Zn2Sn2As3Sb (C2) by r2SCAN -> conventional cell volume (16 atoms) 428.2 Å³
BiTh2O5I (P4/nmm) by r2SCAN+rVV10 -> conventional cell volume 321.5 Å³, number of atoms in the cell 18
Li$_{2}$Mg$_{4}$PtNi (R$\bar{3}$m, No. 166) by PBE -> conventional cell volume (hexagonal axes, 24 atoms) 391.3 Å³, volume per atom 16.30 Å³
Sr2CaBN3 (P4/mmm) by r2SCAN -> conventional cell volume (Z = 1) 116.3 Å³